At the r²SCAN+rVV10 level, CdH<sub>2</sub>Cl<sub>2</sub> (C2/m) shows a CBM effective mass of 0.62 m_e.
According to DFT-r2SCAN, Ca2ZnAl3 (Cm) has a L* value of 82, a CIELAB a* of 0.00, a CIELAB yellow-blue coordinate b* of 0.00 and a chroma in the CIE L*a*b* colour space of 0.00.
At the DFT-r2SCAN level, FeRhAl<sub>2</sub> (I4/mmm) shows an ε<sub>1</sub> at 633 nm of -5.1 and an optical dielectric constant (imaginary part, 633 nm) of 22.
At the Boltzmann equation in the hybrid HSE06, with Ge's mass set to 28.1 level, Ni2GeO4 (Fd-3m) (temperature: 300, mass of: Ge, mass: 28.1) (remark: without scattering by spins) shows an average lattice thermal conductivity at room temperature from the Boltzmann transport equation (HSE06, mass of one element changed) of 30.52 W/m·K, a largest principal value of the HSE06 BTE lattice thermal conductivity tensor at room temperature after mass substitution on one element of 30.52 W/m·K, a smallest principal value of the HSE06 BTE lattice thermal conductivity tensor at room temperature with the mass of one element artificially altered of 30.52 W/m·K, a κ<sub>L</sub>,max/κ<sub>L</sub>,min at room temperature (HSE06 phonon BTE, mass of one element altered) of 1.00, a mean lattice thermal conductivity κ<sub>l</sub> at room temperature from HSE06 Boltzmann transport, with all elements monoisotopic and one assigned a different mass of 31.30 W/m·K and a κ<sub>L</sub> along a at room temperature (HSE06 BTE, one element's mass changed) of 30.52 W/m·K.
At the DFT-r2SCAN level, the (102) surface of Ba2AgZn3 (Fmmm) shows a surface energy σ of 0.52 J/m2.
According to DFT-r2SCAN, Nb<sub>3</sub>V<sub>3</sub>Rh<sub>2</sub> (R32) has an EFG V<sub>zz</sub> (Nb) of 10.3 ×10²¹ V/m², a Nb-site field-gradient asymmetry parameter of 0.02, a magnitude of e²qQ/h at the Nb site of 79.5 MHz, a highest Nb NQR frequency of 13.2 MHz, an EFG V<sub>zz</sub> (V) of 0.87 ×10²¹ V/m² and a V-site field-gradient asymmetry parameter of 0.01.
According to PET-OMat-S (machine-learned potential), MoAgNi2 (I4/mmm) has a volume of 13.5 Å3/atom.
At the DFT-r2SCAN level, V3Cr7 (C2/m) shows a J<sub>s</sub> of 0.17 T and a degree of spin polarisation at the Fermi energy of -63 %.
According to r²SCAN+rVV10, CdZnSn<sub>2</sub>Sb<sub>4</sub> (I-4) has a phonon mean free path at which the normalized cumulative κ<sub>L</sub> reaches 0.5 (BTE with r2SCAN, T = 300 K) of 203.5 nm and a four-phonon contribution to the total scattering rate of heat-carrying phonons at room temperature (BTE, r2SCAN) of 18.8 %.
According to DFT-r2SCAN, Sr6Ca2La (P-1) has a J<sub>s</sub> of 0.006 T and a degree of spin polarisation at the Fermi energy of 38 %.
According to r²SCAN+rVV10, NbAs(001)/Au(111) has a minimum atom–atom distance between film and substrate of 2.73 Å.
According to DFT (LDA), AgHg2InTe4 (I-42m) has an enthalpy of formation of -0.17 eV atom⁻¹.
According to HSE06 + spin-orbit coupling, mobile holes (h⁺) in Bi<sub>3</sub>AsTe<sub>3</sub> (P2<sub>1</sub>/m) has a Seebeck coefficient at 900 K and a carrier concentration of 1e+18 cm⁻³ of -113 μV/K, a Seebeck coefficient at 900 K and a carrier concentration of 1e+19 cm⁻³ of -111 μV/K, a Seebeck coefficient at 900 K and a carrier concentration of 1e+20 cm⁻³ of -87 μV/K and a Seebeck coefficient at 900 K and a carrier concentration of 1e+21 cm⁻³ of 92 μV/K.
According to DFT-r2SCAN, Ba<sub>3</sub>Sc<sub>2</sub>WO<sub>9</sub> (P-3m1) (at T = 600 K) has an upper cut-off frequency enclosing 50% of the integrated spectral thermal conductivity κ(ω) of 68 cm^-1 and an upper cut-off frequency enclosing 90% of the integrated spectral thermal conductivity κ(ω) of 316 cm^-1.
According to r²SCAN+rVV10, C<sub>8</sub>H<sub>30</sub>N<sub>4</sub>O<sub>24</sub>Sc<sub>2</sub> (P-1) has an average Bader charge of N of 0.88 e, an average Bader charge of H of 0.33 e, an average Bader charge of Sc of 2.18 e, an average Bader charge of C of 0.48 e and an average Bader charge of O of -0.90 e.
According to r²SCAN with HSE06 band edges, a vacancy on the gallium sublattice (V<sub>Ga</sub>) in CdGa<sub>4</sub>As<sub>4</sub>S (R3m) (3a site, fractional coordinates 0, 0, 0.6, growth limit where the defect forms most readily) (remark: further charges may be stable) has a defect formation energy at the valence band maximum (q = -2) of 3.17 eV and a defect formation energy at the valence band maximum (q = -3) of 4.14 eV.
At the DFT-r2SCAN level, the (10-10) surface of V2FePt6 (P-62m) (12.7 Å film) (remark: not the ground state) shows an average nearest-neighbor distance of 2.613 Å, a distance between the top and bottom atomic planes of the slab of 11.14 Å and a closest atom–atom distance of 2.543 Å.
At the DFT-PBEsol level, Sn<sub>2</sub>Hg<sub>2</sub>S<sub>3</sub>Te (R3m) shows an enthalpy of formation of -0.13 eV atom⁻¹.
According to DFT-r2SCAN, Hf<sub>2</sub>AuZn<sub>6</sub> (P-3m1) has an intraband plasma frequency of 4.37 eV, an rms electron group velocity at E<sub>F</sub> of 4.77 ×10⁵ m/s, a ρ<sub>0</sub> × λ of 13.1 ×10⁻¹⁶ Ω m², a lowest free-carrier plasma energy of 4.27 eV, a largest intraband plasma frequency of 4.55 eV and a ρλ product along the best axis of 12.1 ×10⁻¹⁶ Ω m².
At the DFT-PBEsol level, cubic barium metastannate (Pm-3m) shows an elastic constant C<sub>33</sub> of 284 GPa, an elastic constant C<sub>44</sub> of 94.7 GPa and an elastic constant C<sub>66</sub> of 94.7 GPa.
According to DFT-PBEsol, Cs<sub>4</sub>Au<sub>2</sub>PBi (Amm2) has an enthalpy of formation of -0.45 eV atom⁻¹.
At the DFT-PBEsol level, NiPtAg<sub>2</sub>O<sub>4</sub> (P2/m) shows a lowest zone-centre optic mode frequency (negative when imaginary) of 13.24 cm^-1.
According to PET-OMat-S (machine-learned potential), In<sub>7</sub>P<sub>4</sub>As<sub>2</sub>Sb (R3m) has a bulk modulus B of 50 GPa.
According to DFT-r2SCAN, potassium hexabromostannate(IV) (K<sub>2</sub>SnBr<sub>6</sub>) (I4/m) (cell parameters taken from K<sub>2</sub>GeBr<sub>6</sub>) (remark: doubtful) has an orientationally averaged effective hole mass (harmonic average) of 1.386 m_e.
According to DFT-r2SCAN, AgPdAs2O7 (C2) has an electron DOS mass m<sub>de</sub> of 4.9 m_e, an electron effective density of states (Nc) at room temperature of 2.8e+20 cm⁻³, an E(next same-spin CB) − E(lowest CB) of 0.39 eV, a hole effective mass m<sub>p</sub>* of 4.2 m_e, an effective hole mass for density of states calculations of 6.4 m_e and an effective density of states in the valence band at room temperature of 4e+20 cm⁻³.
At the r²SCAN with HSE06 band edges level, carbon replacing arsenic (C<sub>As</sub>) in chalcopyrite magnesium germanium diarsenide (optimal growth conditions for forming the defect) shows a defect formation energy at the valence band maximum (q = +1) of 3.88 eV, a defect formation energy at the valence band maximum (q = 0) of 3.12 eV and a defect formation energy at the valence band maximum (q = -1) of 3.15 eV.
According to r²SCAN+rVV10, RbAgBaBr4 (P21/m) has an electron DOS mass m<sub>de</sub> of 0.39 m_e, an electron effective density of states (Nc) at room temperature of 6.2e+18 cm⁻³, a ΔE to next CB of 1.27 eV, a hole effective mass m<sub>p</sub>* of 1.6 m_e, an effective hole mass for density of states calculations of 4.5 m_e and an effective density of states in the valence band at room temperature of 2.4e+20 cm⁻³.
At the PBEsol+DMFT level, Cr<sub>3</sub>Hf<sub>2</sub>Ta<sub>3</sub>C<sub>8</sub> (P2/m) (uniaxial [001] strain of +1.5%) shows a maximum long-time d-shell magnetic moment in the paramagnetic phase of 1.341 Bohr magnetons, a maximum equal-time d-shell moment of 2.256 Bohr magnetons and a quasiparticle mass enhancement factor m*/m<sub>b</sub> of 2.456.
According to DFT-HSE06, Ti2MnIr2PdAl2 (P-4m2) (+2.4% biaxial strain in the (001) plane) has an electronic density of states near the Fermi level (within about 0.2 eV) of 0.206 states/eV per atom.
According to r²SCAN + spin-orbit coupling, mobile holes (h⁺) in Ba<sub>3</sub>Sc<sub>2</sub>O<sub>5</sub>S (P4/mmm) has a Seebeck coefficient at 600 K and a carrier concentration of 1e+18 cm⁻³ of 687 μV/K, a Seebeck coefficient at 600 K and a carrier concentration of 1e+19 cm⁻³ of 489 μV/K, a Seebeck coefficient at 600 K and a carrier concentration of 1e+20 cm⁻³ of 296 μV/K and a Seebeck coefficient at 600 K and a carrier concentration of 1e+21 cm⁻³ of 128 μV/K.
At the DFT-HSE06 level, Ge<sub>2</sub>W<sub>9</sub>O<sub>27</sub> (Cm) shows a computed E<sub>g</sub> of 0.00 eV.
According to DFT-r2SCAN, AgVTeO6 (P-31c) has a 4d-projected electron count per Ag site in the occupied bands of 9.8, a mean energy of the filled silver 4d states measured from the valence band edge of -1.45 eV, a 3d-projected electron count per V site in the occupied bands of 2.8, a mean energy of the filled vanadium 3d states measured from the valence band edge of -4.65 eV, a 5s-projected electron count per Te site in the occupied bands of 0.7 and a mean energy of the filled tellurium 5s states measured from the valence band edge of -10.56 eV.